Computed values

Crystal & Symmetry & Theory & Result \\
\hline
AsGa$_{2}$In$_{2}$P$_{3}$ & Amm2 & MACE-MPA-0 (machine-learned potential) & unit cell volume 390.8 Å³; number of formula units Z 2 \\
CsMn2Ta3O10 & P4/mmm & PBE+U & unit cell volume (Z = 1) 238.9 Å³ \\
AgGaTe$_{3}$Zn & Cm & DFT (r2SCAN) & unit cell volume (12 atoms) 360.1 Å³; volume per atom 30.01 Å³ \\
Ir$_{3}$V & Pm$\bar{3}$m & SOGGA & unit cell volume (Z = 1) 54.23 Å³ \\